First-principles data

According to HISS, B20 MnSi (P213) has a net magnetisation per formula unit of 3.06 μ_B.
At the r²SCAN level, Ba6CuAu (P-31c) shows a total magnetic moment of 0.51 μB/formula unit.
At the GGA-PBEsol level, Mn3Bi (Cmcm) (remark: other calculations of this phase find no net moment) shows a total spin moment of 4.10 μB/formula unit.
According to r²SCAN, ScVOs2B2 (P-62m) has a magnetic moment per formula unit of 0.00 μB.
According to r²SCAN+rVV10, Ra3Cd2O3S2 (R3m) has a total magnetic moment of 0.00 μB/formula unit.
According to rMS-RPBEl, Ba2Ni3Sb2O2 (I4/mmm) (remark: doubtful; another spin order may be lower) has a total spin moment per formula unit of 0.88 μB.
At the r²SCAN+rVV10 level, InNbMoO7 (P-3) shows a total spin moment of 0.00 μB per formula unit.
According to WC, ScSb2FeO6 (R3m) (remark: another spin order may be lower) has a net moment of 4.99 μB/formula unit.